First-principles data

formula  symmetry  system  method  remark  lattice thermal conductivity along b at 300 K by the Boltzmann equation in r2SCAN+U, with one element's mass changed [W/(m K)]  lattice thermal conductivity along c at 300 K by the Boltzmann equation in r2SCAN+U, with one element's mass changed [W/(m K)]
ScCrCl6  P-31c  temperature: 300, mass of: Cl, mass: 79.9  Boltzmann equation in r2SCAN+U+rVV10, with Cl's mass set to 79.9  without scattering by spins  3.31  0.61